First-principles data

| Formula | Space group | Theory | Remark | Result |
|---|---|---|---|---|
| TaCoNiAl | F-43m | HSE12s | doubtful: a missing or small moment may come from starting with too little spin, or none | unit cell volume 203.6 Å³; number of atoms in the cell 16 |
| Eu3Ir4Ge4 | I-43m | r2SCAN | - | unit cell volume (Z = 2) 447.5 Å³ |
| MnPt7 | I4/mmm | PBEsol | - | unit cell volume 236.2 Å³; number of atoms in the cell 16 |
| 2H-MoTe2 | P63/mmc | r2SCAN+rVV10 | - | unit cell volume 154.7 Å³; number of atoms in the cell 6 |
| IrPt3Si4 | Pm | PET-MAD-S 1.6 (machine-learned potential) | - | unit cell volume 119.0 Å³; number of formula units Z 1; volume per atom 14.87 Å³ |
| MgSn2WO6 | R3 | r2SCAN | - | unit cell volume (hexagonal axes, Z = 3) 493.8 Å³; volume per atom 16.46 Å³ |
| SmCoGe | Pnma | r2SCAN | - | unit cell volume 222.2 Å³; number of formula units Z 4 |
| CrB-type scandium monosilicide | - | PBEsol | - | unit cell volume (Z = 4) 141.2 Å³; volume per atom 17.65 Å³ |
| La2Pt | Pnma | PET-MAD-S 1.6 (machine-learned potential) | - | unit cell volume (12 atoms) 339.5 Å³ |
| Au9Sn | C2/m | r2SCAN | - | unit cell volume (Z = 2) 361.8 Å³ |
| InSb2Se3 | P-3m1 | r2SCAN+rVV10 | - | unit cell volume (Z = 2) 330.1 Å³ |
| Hf2ZrGeO8 | P-42m | PBEsol | - | unit cell volume (12 atoms) 126.6 Å³ |